{"formula": "monoclinic Ta5Ru", "sg": "C2/m", "case": "-1.5% uniaxial strain along [010]", "xc": "HSE06", "density of states within about 0.2 eV of the Fermi level [states/eV per atom]": 0.582, "energy relative to the unstrained cell [meV/atom]": 2.852, "uniaxial stress, positive in tension [GPa]": -3.551}
{"formula": "Fr2AgBiBr6", "sg": "Fm-3m", "xc": "r2SCAN", "static dielectric constant": 11.6}